[r2SCAN+U] K4 Mn1 Mo4 O15 (P-3): mean electron effective mass = 47.00 electron masses
[r2SCAN+rVV10] Rb2Na2ThTe4 (C2/m): mean electron effective mass = 0.79 electron masses
[r2SCAN+rVV10] La2 O6 W1 (Pmn2₁), -0.75% biaxial strain parallel to (001): mean electron effective mass = 1.46 electron masses
[r2SCAN] Cd2 Hg1 S4 Zn1 (Pm), +3% (001) biaxial strain, out-of-plane dimension fixed: mean electron effective mass = 0.12 electron masses
[r2SCAN+rVV10] Li1 Pu2 Rb3 Se6 (C2/m): mean electron effective mass = 6.80 electron masses
[r2SCAN+rVV10] C₆H₂CaO₄S (Pbcm): mean electron effective mass = 3.60 electron masses
[HISS] Cd1 Hg2 S1 Te3 Zn1 (Amm2): mean electron effective mass = 0.09 electron masses
[r2SCAN+rVV10] Cl2 Cs2 I4 Ti1 (C2/m): mean electron effective mass = 3.10 electron masses
[r2SCAN+U] NaLi3CrSbO6 (C2): mean electron effective mass = 0.73 electron masses
[r2SCAN] Cu1 K1 Pd1 Se5 (P2₁/m): mean electron effective mass = 1.70 electron masses
[r2SCAN+rVV10] K8 P4 Ti1 (Fd-3m): mean electron effective mass = 2.30 electron masses
[vdW-DF-C09] α-quartz silicon(IV) oxide, sheared by +3% between the [0001] and [11-20] axes: mean electron effective mass = 1.38 electron masses [lab value: SiO2 (amorphous): electron mass 0.5 m_e (film, tunnelling effective mass, thermally grown thin oxide, Fowler-Nordheim tunnelling)]
[PBEsol] C1 Ga4 O4 (Cmc2₁), lattice fixed to that of Al₄CO₄: mean electron effective mass = 0.30 electron masses
[r2SCAN+D3(BJ)] Ge1 In2 O7 Si1 (P2₁): mean electron effective mass = 0.32 electron masses
[HSE06+D3] C6H12N2O8 (P-1), at 2 GPa (remark: doubtful): mean electron effective mass = 3.71 electron masses
[r2SCAN+rVV10] Br6 In1 Pb2 Tl1 (R3): mean electron effective mass = 1.20 electron masses
[HLE16] B2 Ge1 Hg1 O6 (R-3): mean electron effective mass = 0.54 electron masses
[r2SCAN+rVV10] C₂H₅N₃NaO₄PS (P-1): mean electron effective mass = 4.80 electron masses
[r2SCAN] Ca3 K2 Rb2 Sb4 Sr1 (Fmm2) (remark: doubtful): mean electron effective mass = 0.70 electron masses
[r2SCAN] Cs2 Pd1 Te2 (Immm): mean electron effective mass = 0.66 electron masses
[r2SCAN+D3(BJ)] S3 Sb4 Se2 (C2/c) (remark: doubtful: two programs disagree under rev-vdW-DF2): mean electron effective mass = 0.68 electron masses
[r2SCAN+rVV10] Cl4 Ga1 Hg2 Na1 (P1): mean electron effective mass = 0.47 electron masses
[r2SCAN+rVV10] Cs2HgSiTe4 (I-42m): mean electron effective mass = 0.41 electron masses
[r2SCAN] KNaCs2Se2 (P4mm): mean electron effective mass = 0.37 electron masses